[DFT (r2SCAN)] Y2Si2O7 in P21/m: distance to the next valence band = 0.04 eV
[r²SCAN+rVV10] NaCaScBr6 in P-31c: distance to the next valence band = 0.05 eV
[r²SCAN+rVV10] strontium zinc tin selenide (SrZnSnSe4) in Ama2: distance to the next valence band = 0.00 eV
[r²SCAN+rVV10] C18H16 in P21/c: distance to the next valence band = 0.01 eV
[r²SCAN+rVV10] RbGaSbH in P3m1: distance to the next valence band = 0.00 eV
[DFT (r2SCAN)] La2CF2 in P-3m1: distance to the next valence band = 0.03 eV
[DFT (r2SCAN)] trigonal thallous molybdate: distance to the next valence band = 0.44 eV
[r²SCAN+rVV10] Rb2CdCl2F2 in I4/mmm: distance to the next valence band = 0.14 eV
[DFT (r2SCAN)] calcium cadmium oxide (Ca2CdO3) in Immm: distance to the next valence band = 0.21 eV
[r²SCAN+rVV10] C11H12N2O2 in P21: distance to the next valence band = 0.00 eV
[r²SCAN+rVV10] Fr2CuBrCl6 in I4/mmm: distance to the next valence band = 0.00 eV
[r²SCAN+rVV10] C14H19IN2 in P-1: distance to the next valence band = 0.00 eV
[DFT (r2SCAN)] Li4TeO5 in P-1: distance to the next valence band = 0.01 eV
[DFT (r2SCAN)] kesterite CZGeSe: distance to the next valence band = 0.00 eV
[r²SCAN+rVV10] Tl3Ba2PaS6 in C2/m: distance to the next valence band = 0.11 eV
[DFT (r2SCAN)] barium strontium titanium oxide (Ba3SrTi4O12) in I4mm: distance to the next valence band = 0.18 eV
[r²SCAN+rVV10] C18H14ClN3O3 in P-1: distance to the next valence band = 0.00 eV
[DFT (r2SCAN)] SnO2 in Pbcn: distance to the next valence band = 0.00 eV
[r²SCAN+rVV10] cesium strontium chloride (Cs2Sr3Cl8) in C2/m: distance to the next valence band = 0.00 eV
[DFT (r2SCAN)] Li2NdReN4 in Pmn21: distance to the next valence band = 0.13 eV
[r²SCAN+rVV10] C11H8N4O7 in P-1: distance to the next valence band = 0.47 eV
[r²SCAN+rVV10] barium mercury cadmium bromide (BaHgCdBr6) in P312: distance to the next valence band = 0.00 eV
[DFT (r2SCAN)] magnesium molybdenum sulfide (MgMo3S4) in P-1: distance to the next valence band = 0.07 eV
[DFT (r2SCAN)] sodium calcium rhodium oxide (NaCa2RhO4) in Cmmm: distance to the next valence band = 0.58 eV